{"compound": "Mg3WN4", "space_group": "Pmn21", "system": "W vacancy", "method": "r2SCAN with HSE06 band edges", "remark": "further charges may be stable", "transition level above valence band (0/-1) [eV]": 3.35, "transition level below conduction band (0/-1) [eV]": 1.48, "transition level above valence band (-1/-2) [eV]": 3.85, "transition level below conduction band (-1/-2) [eV]": 0.98, "transition level above valence band (-2/-4) [eV]": 4.35, "transition level below conduction band (-2/-4) [eV]": 0.48}
{"compound": "zinc-blende boron arsenide", "system": "interstitial lithium atom (Li(i))", "method": "HSE06", "transition level above valence band (+1/0) [eV]": 1.79, "transition level below conduction band (+1/0) [eV]": 0.04}
{"compound": "AgAlO2", "space_group": "P63/mmc", "system": "O vacancy", "method": "DD-RSH-CAM", "remark": "further charges may be stable", "transition level above valence band (+2/+1) [eV]": 1.63, "transition level below conduction band (+2/+1) [eV]": 1.90, "transition level above valence band (+1/0) [eV]": 2.25, "transition level below conduction band (+1/0) [eV]": 1.28}
{"compound": "alpha-alumina", "space_group": "R-3c", "system": "complex of a magnesium-on-aluminum substitution and an oxygen-site vacancy (MgAl–VO)", "method": "HSE06", "remark": "at or just beyond a band edge in HSE06", "transition level above valence band (-1/-3) [eV]": 8.36, "transition level below conduction band (-1/-3) [eV]": -0.25}